Computed values

Within DFT-LDA, Ag2Au2Al (space group C2/m) is found to have a conventional cell volume of 160.1 Å³, a number of formula units Z of 2 and a volume per atom of 16.01 Å³.

Within GGA-PBEsol, Sc4RuNi2Zn (space group R-3m) is found to have a conventional cell volume (hexagonal axes, Z = 3) of 386.3 Å³ and a volume per atom of 16.09 Å³.

BaPtAu2Ga4 (space group P4/mmm) was studied in GGA-PBEsol, where its conventional cell volume (8 atoms) equals 163.4 Å³ and its volume per atom equals 20.42 Å³.

Within r²SCAN, MnPt5As (space group P4/mmm) is found to have a conventional cell volume (7 atoms) of 110.7 Å³ and a volume per atom of 15.81 Å³.

Within r²SCAN, CaPbLaF7 (space group Imm2) is found to have a conventional cell volume (20 atoms) of 283.4 Å³.

Ni3Zn2Ge4 (space group P-3m1) was studied in r²SCAN, where its conventional cell volume equals 133.5 Å³ and its number of formula units Z equals 1.

Within r2SCANh, HoTa3O9 (space group P2_1/m) is found to have a conventional cell volume of 317.2 Å³ and a number of formula units Z of 2.

Within r2SCAN+rVV10, In3SeS3 (space group R3m) is found to have a conventional cell volume (hexagonal axes, Z = 3) of 481.7 Å³ and a volume per atom of 22.94 Å³.

Al2Se3 (space group R3) was studied in PBE+D4, where its conventional cell volume (hexagonal axes) equals 729.8 Å³ and its number of atoms in the cell equals 30.

Within r²SCAN, Zn2GaAl5 (space group Cmcm) is found to have a conventional cell volume of 544.3 Å³ and a number of formula units Z of 4.

Within DFT-LDA, LaSc2In2N5 (space group C2/m) is found to have a conventional cell volume (Z = 2) of 255.3 Å³.

Pd (space group Fm-3m) was studied in mBEEF, where its conventional cell volume (4 atoms) equals 58.88 Å³.

Within r2SCAN+SOC, TiZrW2Si2 (space group I4mm) is found to have a conventional cell volume of 198.4 Å³, a number of formula units Z of 2 and a volume per atom of 16.53 Å³.

Within PET-MAD-S 1.6 (machine-learned potential), platinum monosilicide (space group P6_3/mmc) is found to have a conventional cell volume of 63.33 Å³ and a number of formula units Z of 2.

Within r²SCAN, Li4Be3B3 (space group Im-3m) is found to have a conventional cell volume of 376.0 Å³ and a number of atoms in the cell of 40.

Within PET-OMAD-S (machine-learned potential), Si (space group Pm-3m) is found to have a conventional cell volume of 15.82 Å³ and a number of atoms in the cell of 1.

hexagonal YAlO3 (space group P63/mmc) was studied in vdW-DF-C09, where its conventional cell volume (Z = 2) equals 118.4 Å³.

PClF2 (space group P2_1/m) was studied in r²SCAN, where its conventional cell volume (Z = 2) equals 176.0 Å³.

Within HSE, MgNi (space group P4/mmm) is found to have a conventional cell volume of 27.46 Å³, a number of atoms in the cell of 2 and a volume per atom of 13.73 Å³.

SnGe3 (space group P3m1) was studied in GFN1-xTB (tight binding), where its conventional cell volume equals 104.6 Å³ and its number of formula units Z equals 1.

Heusler ZrNi2In (space group Fm-3m) was studied in TM, where its conventional cell volume equals 243.4 Å³ and its number of formula units Z equals 4.

Within r²SCAN, SrCaAg4 (space group C2) is found to have a conventional cell volume (12 atoms) of 292.0 Å³.

Sr29La2O32 (space group I4/mmm) was studied in r²SCAN, where its conventional cell volume equals 2201 Å³, its number of atoms in the cell equals 126 and its volume per atom equals 17.47 Å³.

Within r²SCAN, Mg6CdIn (space group P-6m2) is found to have a conventional cell volume (Z = 1) of 174.4 Å³.